r2SCAN run on Zn₂MoO₇Te (P2₁, no. 4) finished: static dielectric constant ε_0 = 10.3
r2SCAN run on SiP₂O₇ (silicon pyrophosphate) (P6₃/m, no. 176) finished: static dielectric constant ε_0 = 5.8
r2SCAN, with HSE06's ε∞ run on marcasite lithium superoxide (Pnnm, no. 58) finished: static dielectric constant ε_0 = 6.7
r2SCAN run on Li₂Ti₆O₁₃ (lithium hexatitanate) (C2/m, no. 12) finished: static dielectric constant ε_0 = 29.3